DFT results

Crystal, Symmetry, Theory, Remark, Bulk over shear modulus, Longitudinal sound speed [km/s], Transverse sound speed [km/s], Mean sound speed [km/s], Debye temperature [K], Minimum lattice thermal conductivity [W/(m K)]
Ni4TiGeO8, "F-43m, No. 216", r²SCAN+U, -, 2.49, 7.41, 3.79, 4.24, 582, 1.8
LaHfTaIr2, "I-4m2, No. 119", r2SCAN, "metallic, and in good metals electrons carry most of the heat", 3.12, 4.01, 1.90, 2.14, 228, 0.56
Ti2CuSi2, "C2/m, No. 12", r2SCAN, "metallic, and in good metals electrons carry most of the heat", 1.83, 7.36, 4.14, 4.60, 567, 1.5
SbNS, "P2_1/c, No. 14", r²SCAN+rVV10, -, 1.96, 2.12, 1.17, 1.30, 124, 0.25
Mn2FeMoO6, P1, r²SCAN+U, -, 2.61, 6.75, 3.40, 3.81, 509, 1.5
Mn3Sn(PO4)4, "Pm, No. 6", r²SCAN+U, -, 1.12, 5.10, 3.25, 3.57, 465, 1.2
TiRu6Si5, "Cmmm, No. 65", r2SCAN, "metallic, and in good metals electrons carry most of the heat", 2.30, 7.06, 3.71, 4.14, 530, 1.5
Fe2RhPt3, "Cmmm, No. 65", r2SCAN, "metallic, and in good metals electrons carry most of the heat", 2.54, 4.73, 2.40, 2.69, 331, 0.90
SrGa2S4, "I422, No. 97", r2SCAN, -, 1.59, 4.49, 2.62, 2.91, 301, 0.65
HfCoB3, Cmcm, r2SCAN, "metallic, and in good metals electrons carry most of the heat", 1.28, 7.45, 4.61, 5.08, 726, 2.1
SrCu3Zn, "Imma, No. 74", r2SCAN, "metallic, and in good metals electrons carry most of the heat", 2.59, 4.03, 2.04, 2.28, 255, 0.64
Sr2MgAu4Ga3, P-4m2, r2SCAN, "metallic, and in good metals electrons carry most of the heat", 3.72, 3.28, 1.46, 1.64, 175, 0.44
Sr2Ag2BiAs, "P-6m2, No. 187", r²SCAN+rVV10, "metallic, and in good metals electrons carry most of the heat", 1.70, 3.54, 2.03, 2.26, 224, 0.47
Ba6UO8, "Fm-3m, No. 225", r²SCAN+U, "metallic, and in good metals electrons carry most of the heat", 2.00, 4.40, 2.41, 2.69, 286, 0.66
NdFe4B4, "P4_2/n, No. 86", r2SCAN, "metallic, and in good metals electrons carry most of the heat", 1.41, 6.64, 4.01, 4.43, 596, 1.7
BaAg8Al4, I4/mmm, r2SCAN, "metallic, and in good metals electrons carry most of the heat", 3.58, 3.86, 1.74, 1.96, 220, 0.58